Calculated properties

Crystal  Symmetry  Functional  Result
wurtzite lithium chloride  -  PET-OMat-S (machine-learned potential)  volume of the unit cell 83.54 Å³; number of formula units Z 2; volume per atom 20.89 Å³
Pt2AuSe6  C2/m  r²SCAN+rVV10  volume of the conventional unit cell 372.4 Å³; number of formula units Z 2
cubic NiY2Zn  Fm-3m  r²SCAN+rVV10  unit-cell volume (16 atoms) 328.5 Å³
RaCa2As2  P-3m1  r²SCAN+rVV10  cell volume 169.0 Å³; number of atoms in the cell 5
hexagonal InMo3Se3  P63/m  DFT-r2SCAN  cell volume V (Z = 2) 318.6 Å³
tetragonal ILaO4Sb2  P4/mmm  DFT-PBEsol  volume of the conventional unit cell (Z = 1) 142.6 Å³
monoclinic Al3GaS4Te2  Cm  WC  cell volume (20 atoms) 500.0 Å³
β-Mg3As2  P-3m1  PET-OMat-S (machine-learned potential)  unit cell volume 107.8 Å³; number of atoms in the cell 5
trigonal AlHfInN2Zr3  P3m1  DFT-PBEsol  volume of the unit cell 131.1 Å³; number of formula units Z 1
rhombohedral AsCaSY  R3m  PET-MAD-S 1.6 (machine-learned potential)  volume of the unit cell (hexagonal axes) 292.8 Å³; number of atoms in the cell 12
ZrTiO4  Pmmn  SevenNet-0 (machine-learned potential)  unit cell volume 131.0 Å³; number of atoms in the cell 12
tetragonal SSe2Zn3  I-4m2  DFT-PBEsol  volume of the unit cell 255.1 Å³; number of atoms in the cell 12